Simulation summary

Calculations on hexagonal Hf2Ti2Al3 (P6/mmm) with r2SCAN yield a fully quasi-harmonic mean linear thermal expansivity at T = 300 K computed with r2SCAN of 8.2 ×10⁻⁶ K⁻¹ and an absolute ratio of negative- to positive-Grüneisen mode contributions to thermal expansion at 300 K, calculated with r²SCAN of 0.00 %.
Calculations on Mg3SiO4F2 norbergite with r2SCAN yield a Froehlich coupling parameter of the electron polaron of 2.25, an electron-polaron binding energy Eb of 183 meV, a conduction-band polaron mass of 0.71 m_0, a dimensionless Fröhlich hole–phonon coupling constant of 6.26 and an average ħω_LO of 79 meV.
With PBEsol+DMFT, we obtain for orthorhombic Ba3Ni2O5 (Cmmm) a calculated bandgap energy of 0.6 eV.
Experimentally, SrS (Fm-3m) has a = 6.019 Å. With vdW-DF2, we obtain for rock-salt SrS a cell length a of 6.144 angstrom.
With r2SCAN, we obtain for tetragonal V5W2Al (I4/mmm) a Fermi-level density of states of 0.68 per eV per atom.
Calculations on triclinic Na4TiO4 (P-1) with r2SCAN yield a ratio of bulk modulus to shear modulus of 1.99, a compressional wave velocity of 6.00 km s⁻¹, a transverse speed of sound of 3.29 km s⁻¹, an average sound speed v_avg of 3.67 km s⁻¹, a θ_Debye of 454 K and a minimum phonon thermal conductivity of 1.2 W m⁻¹ K⁻¹.
With r2SCAN+rVV10, we obtain for the (010) surface of monoclinic Ba2TiSe4 (P2_1/m) (top layer Se, then Ba2TiSe2, from the bulk band edges) a VBM depth below vacuum of 5.9 eV.
With r2SCAN, we obtain for Fe7Zn (I4/mmm) an E_form of 0.0 eV/atom.
Calculations on trigonal Na2ZrBr6 (P-31m) with r2SCAN+rVV10 yield an electric field gradient Vzz at Na of 0.13 ×10²¹ V/m², an EFG asymmetry parameter η at the Na site of 0.00, a Na quadrupolar coupling magnitude of 0.327 MHz, a highest NQR transition frequency for Na of 0.163 MHz, an electric field gradient Vzz at Zr of -0.24 ×10²¹ V/m² and an EFG asymmetry parameter η at the Zr site of 0.00.
Calculations on a sheet of monoclinic NbFeS5 (P2_1/m) (1 layer) with rVV10 yield an energy of cleavage of 0.5 J/m^2.
Calculations on orthorhombic Cs2HgS2 (Pbam) with r2SCAN+rVV10 shifted to the HSE06 gap yield a refractive index at 589 nm for light polarized along a of 2.34, a nb(589 nm) of 2.00 and a refractive index along the c axis at 589 nm of 1.89.
Calculations on orthorhombic Rh2Te (Pnma) with PBEsol yield a B0 of 182 GPa.
With r2SCAN+rVV10, we obtain for glassy (B2O3)0.392(Al2O3)0.275(SiO2)0.333 (remark: a learned potential made the glass) an amorphous limit of thermal conductivity (Cahill–Pohl) at 300 K of 1.1 W m⁻¹ K⁻¹, a κ_min (Cahill-Pohl, high-T limit) of 1.2 W m⁻¹ K⁻¹, a longitudinal acoustic (LA) sound velocity vLA of 5.60 km s⁻¹ and a transverse elastic wave velocity of 3.27 km s⁻¹.
With MACE-MPA-0 (machine-learned potential), we obtain for the V_O⁰ defect (next to 2 Ca and 3 In) in orthorhombic CaIn2O4 (Cmcm) (28-atom cell, from the pure elements) a formation enthalpy of 4.8 eV.
With r2SCAN, we obtain for orthorhombic GdSnGe (Cmcm) a net spin moment of 0.0 μB per atom.
Calculations on tetragonal AuBGeS4 (I-4) with PBEsol yield a single-crystal elastic constant C13 of 58.07 GPa, a single-crystal elastic constant C33 of 93.13 GPa, a single-crystal elastic constant C44 of 24.33 GPa, a Poisson's ratio (Voigt–Reuss–Hill average) of 0.339, a longitudinal sound velocity vl (polycrystalline) of 4.275 km s⁻¹ and a transverse sound velocity vt of the polycrystalline aggregate of 2.112 km s⁻¹.
Calculations on Sr2PtAu3 (Pmm2) with r2SCAN yield a B0 of 63 GPa.
With r2SCAN+rVV10 shifted to the HSE06 gap, we obtain for triclinic Ca(OH)Cl·4H2O (P-1) a refractive index n (λ → ∞) of 1.57, an electronic dielectric constant of 2.46, a n at 589 nm of 1.58, a long-wavelength refractive-index anisotropy of 0.021, a double refraction for 589 nm light of 0.023 and a reciprocal dispersive power of 61.
With r2SCAN, we obtain for tetragonal Zr3Ni4Sb2As2 (I-42m) (at 300 K) an a-axis lattice thermal conductivity of 7.0 W m⁻¹ K⁻¹, a lattice thermal conductivity along [010] of 7.0 W m⁻¹ K⁻¹ and a lattice thermal conductivity along the c axis of 6.8 W m⁻¹ K⁻¹.
Calculations on monoclinic CsRb3AuI2Cl (Pm) with r2SCAN yield an ε∞ (isotropic average) of 2.784 and a long-wavelength refractive index n∞ averaged over polarisation directions of 1.668.
Calculations on RuIrS4 (P21/c) with r2SCAN yield a density of states within about 0.4 eV of the Fermi energy of 0.490 states/eV per atom and a mixing enthalpy with respect to Pa-3 IrS2 and Pa-3 RuS2 of 11.81 meV atom⁻¹.
With r2SCAN, we obtain for the (001) surface of In7GaO12 (C2/c) (ending in InO2 over InGaO2, from the bulk band edges) an E_vac − E_CBM of 4.7 eV.
With r2SCAN+rVV10, we obtain for monoclinic CoPtTe4 (C2/m) a L* of 81, an a* of -3, a CIELAB b* of 3 and a C*ab of 4.
Calculations on tetragonal ScZrGe (P4/nmm) with r2SCAN yield an electric field gradient Vzz at Sc of -3.19 ×10²¹ V/m², an EFG asymmetry parameter η at the Sc site of 0.00, a Sc quadrupolar coupling magnitude of 17.0 MHz, a highest NQR transition frequency for Sc of 3.64 MHz, an electric field gradient Vzz at Zr of -3.41 ×10²¹ V/m² and an EFG asymmetry parameter η at the Zr site of 0.00.